Simulation summary

barium lanthanum copper silicide (BaLaCuSi3) (space group Fmmm, orthorhombic)
functional: r²SCAN
remark: metallic, and in good metals electrons carry most of the heat
bulk over shear modulus: 1.38
longitudinal sound speed: 5.38 km/s
transverse sound speed: 3.26 km/s
mean sound speed: 3.60 km/s
Debye temperature: 376 K
minimum lattice thermal conductivity: 0.81 W/(m K)

C14H14CdO8 (space group P-1, triclinic)
functional: r²SCAN+rVV10
gap slope with pressure: -107 meV/GPa
calculated gap slope with log volume: 2.05 eV
calculated least direct gap slope with log volume: 1.38 eV
hydrostatic bulk modulus: 19.2 GPa

double perovskite Ca2MnReO6
functional: r²SCAN+U
sizes of spin moments (with spin-orbit coupling, Mn): 4.10 μB
sizes of spin moments (with spin-orbit coupling, Re): 0.33 μB
net spin moment (with spin-orbit coupling): 4.04 μB per formula unit

GeSiC (space group P3m1), at 1.5 GPa
functional: HSE
density of states within about 0.2 eV of the Fermi level: 0.152 states/eV per atom

intermetallic SrNi2Ir (space group Pmmn, orthorhombic)
functional: r²SCAN
states at Fermi level with spin-orbit coupling: 0.64 per eV per atom

Au2 Na4 P1 Sb1 (space group Amm2, orthorhombic)
functional: r²SCAN
electron mass (along a): 0.081 m_e
electron mass (along b): 0.56 m_e
electron mass (along c): 0.62 m_e

ZnWF6 (space group R-3)
functional: HSE
electronic permittivity: 2.38
refractive index: 1.54
birefringence: 0.018
reflectance below the gap: 0.045
electronic polarisability: 7.93 Å³ per formula unit

Ca1 La1 S1 Se1 (space group P4mm, tetragonal)
functional: SevenNet-0 (machine-learned potential)
volume: 26 Å³ per atom

CaSc2Te4 (space group P2/m), at 300 K
functional: r²SCAN+rVV10
lattice thermal conductivity (a): 4.8 W/(m K)
lattice thermal conductivity (b): 5.8 W/(m K)
lattice thermal conductivity (c): 3.2 W/(m K)

intermetallic Mn3Al5 (space group I4/mmm, tetragonal)
functional: r²SCAN
interband ε2 (0.5 eV): 45
interband ε2 (0.75 eV): 41
interband ε2 (1 eV): 40
interband ε2 (1.25 eV): 37
interband ε2 (1.5 eV): 28
interband ε2 (2 eV): 28

Be1 Hg3 S3 Te1 (space group R3m, rhombohedral), -2.4% uniaxial strain along [1-100], other dimensions held
functional: DFT-LDA
energy relative to the unstrained cell: 4.170 meV/atom
uniaxial stress, positive in tension: -2.162 GPa

intermetallic Hf2PdPt (space group Amm2, orthorhombic)
functional: r²SCAN
volume: 19 Å³ per atom